Computed values

Formula; Symmetry; Functional; Adsorption energy of O by r2SCAN [eV]; Adsorption energy of OOH by r2SCAN [eV]; Adsorption energy of O less that of OOH by r2SCAN [eV]
pyrite-type NiAs2(100) slab; Pa-3, #205; r2SCAN; 1.282; 3.75; -2.47